With r2SCAN+rVV10, we obtain for orthorhombic GeMg$_{2}$N$_{4}$Sn in #31 a cell volume (16 atoms) of 202.6 Å³.

Calculations on ordered BaZnGe0.5Si0.5 in P-6m2, hexagonal with DFT (r2SCAN) yield a cell volume (6 atoms) of 163.6 Å³.

Calculations on KBi2NbO6 in C2/m with SevenNet-0 (machine-learned potential) yield a cell volume of 656.2 Å³ and a number of formula units Z of 4.

With AM05, we obtain for tetragonal CaPt$_{3}$Y$_{2}$ in #123 a cell volume (Z = 1) of 124.0 Å³.

With r2SCAN+D3(BJ), we obtain for Ti2NbSn in Fm-3m a cell volume of 278.8 Å³ and a number of atoms in the cell of 16.

With DFT (PBE), we obtain for rocksalt cadmium telluride in #225 a cell volume of 229.9 Å³, a number of formula units Z of 4 and a volume per atom of 28.73 Å³.

Calculations on cubic HgRh$_{2}$S$_{4}$ in #227 with DFT (r2SCAN) yield a cell volume (Z = 8) of 1065 Å³.

With r2SCAN-L, we obtain for orthorhombic AgPt$_{3}$ in #47 a cell volume of 64.33 Å³ and a number of formula units Z of 1.